DFT results

formula, symmetry, theory, result
YInAl2O6, "R32, no. 155", PBE, "unit cell volume (hexagonal axes, Z = 3) 311.6 Å³"
RbHoCdSe3, "Cmcm, no. 63", r²SCAN+rVV10, volume of the unit cell (Z = 4) 698.9 Å³
K2(SeH)Br, "P21/m, no. 11", r²SCAN+rVV10, unit cell volume (Z = 2) 289.7 Å³
KP2, "Fd-3m, no. 227", PBE+D3(BJ), unit cell volume (24 atoms) 461.0 Å³
δ-niobium(III) nitride, -, PBE, unit-cell volume 87.00 Å³; number of formula units Z 4
Au3In, P-3m1, PBEsol, conventional cell volume (4 atoms) 73.98 Å³
LaAuO3, "Pm-3m, no. 221", r2SCAN, unit-cell volume 70.59 Å³; number of formula units Z 1; volume per atom 14.12 Å³
LaLuCo2Si2, "Imma, no. 74", r2SCAN, unit-cell volume 444.2 Å³; number of formula units Z 4
Pt2Se3, R-3m, rev-vdW-DF2, "volume of the unit cell (hexagonal axes, 30 atoms) 606.2 Å³"
Na2AgCuTe2, "P-6m2, no. 187", SevenNet-0 (machine-learned potential), unit cell volume 158.9 Å³; number of atoms in the cell 6
Magnéli phase V5O9, P-1, r²SCAN+rVV10, unit cell volume 276.9 Å³; number of atoms in the cell 28
MgZn3O4, "Cm, no. 8", MACE-MPA-0+D3(BJ) (machine-learned potential), cell volume V 193.1 Å³; number of atoms in the cell 16